Q: What does HSE06+D3 give for Zr2SnC MAX phase (P63/mmc)?
A: The energy of formation is -1.00 eV/atom.